{"formula": "BrFGe", "sg": "Pnma, orthorhombic", "xc": "r2SCAN+rVV10", "crystal density [g/cm3]": 4.23, "decomposition energy (negative if stable) [meV/atom]": 47, "E_coh per atom [eV atom⁻¹]": 3.49}
{"formula": "Cd4Te5Zn", "sg": "R3m, rhombohedral", "xc": "PET-MAD-S 1.6 (machine-learned potential)", "wavenumber of the lowest-lying optical phonon at the Brillouin zone centre (negative if imaginary) [cm⁻¹]": 18.18}